Computed values

vdW-DF3-opt2 predicts that beta-MoB (Cmcm) has a cell volume of 82.29 Å³ and a number of atoms in the cell of 8.

DFT-PBEsol predicts that Rh<sub>2</sub>O<sub>3</sub>(II) has a cell volume (20 atoms) of 199.6 Å³.

DFT-r2SCAN gives In3Ga2N5 (C2/m) a cell volume of 228.4 Å³ and a number of formula units Z of 2.

r²SCAN+rVV10 predicts that La<sub>3</sub>Cr<sub>2</sub>N<sub>6</sub> (I4/mmm, #139) has a cell volume (Z = 2) of 294.4 Å³ and a volume per atom of 13.38 Å³.

r²SCAN+rVV10 gives Ga<sub>2</sub>Te<sub>3</sub> (Imm2, #44) a cell volume (Z = 2) of 313.1 Å³.

EAM (force field) gives PdCu<sub>6</sub> (P4/mmm, #123) (remark: doubtful: it relaxed to a cell whose proportions differ from the given one's by over 8%) a cell volume of 93.56 Å³ and a number of formula units Z of 1.

B1WC predicts that HgAl<sub>2</sub>Se<sub>4</sub> (P-42m, #111) has a cell volume (Z = 1) of 175.9 Å³.

DFT-r2SCAN gives LiCu<sub>2</sub>VSe<sub>4</sub> (P-42m, #111) a cell volume of 190.7 Å³ and a number of atoms in the cell of 8.

DFT (LDA) gives willemite-II Si3N4 (I-43d) a cell volume (Z = 4) of 263.5 Å³ and a volume per atom of 9.411 Å³.

r²SCAN+SOC predicts that CaLaZn (Cm) has a cell volume (Z = 2) of 183.7 Å³.

DFT-PBE predicts that vacancy-ordered double perovskite Cs<sub>2</sub>TeCl<sub>6</sub> has a cell volume of 1248 Å³, a number of atoms in the cell of 36 and a volume per atom of 34.66 Å³.

DFT-r2SCAN gives RhPS (P213) a cell volume of 181.7 Å³, a number of formula units Z of 4 and a volume per atom of 15.14 Å³.

r²SCANh gives Sr<sub>16</sub>Y<sub>7</sub>Bi<sub>8</sub>GeO<sub>48</sub> (P1, #1) a cell volume of 1166 Å³ and a number of formula units Z of 1.

DFT-PBEsol gives Ag3CuNi2Sn2 (Amm2) a cell volume (Z = 2) of 249.0 Å³.

DFT-HSE06 predicts that catangasite (Ca<sub>3</sub>Ga<sub>3</sub>Si<sub>2</sub>TaO<sub>14</sub>) has a cell volume (Z = 1) of 286.0 Å³.

MACE-MPA-0 (machine-learned potential) gives Ba2PdO3 (Immm) a cell volume (12 atoms) of 218.0 Å³.

r²SCAN+U gives AlV<sub>2</sub>O<sub>4</sub> (Imma, #74) a cell volume (Z = 4) of 287.6 Å³.

DFT-r2SCAN gives La<sub>2</sub>Pt<sub>4</sub>SnSi<sub>3</sub> (P-4m2, #115) a cell volume of 193.5 Å³ and a number of formula units Z of 1.

r²SCAN-L gives ScSe (P6<sub>3</sub>/mmc, #194) a cell volume (Z = 2) of 82.50 Å³.

PET-OMAD-S (machine-learned potential) predicts that ordered In<sub>0.2</sub>Al<sub>0.8</sub>Sb (R3m, #160) has a cell volume (hexagonal axes, 30 atoms) of 904.5 Å³.

LDA+SOC gives ScCu<sub>5</sub> (F-43m, #216) a cell volume of 299.6 Å³, a number of atoms in the cell of 24 and a volume per atom of 12.48 Å³.

DFT-r2SCAN gives CaCoO<sub>2</sub> (Fd-3m, #227) a cell volume of 729.0 Å³ and a number of formula units Z of 16.

DFT-PBEsol predicts that AlBP<sub>2</sub> (R3m, #160) has a cell volume (hexagonal axes) of 190.4 Å³ and a number of formula units Z of 3.

r²SCAN+D3(BJ)-ATM gives Zn<sub>4</sub>SSe<sub>2</sub>Te (Pmm2, #25) a cell volume of 183.6 Å³ and a number of formula units Z of 1.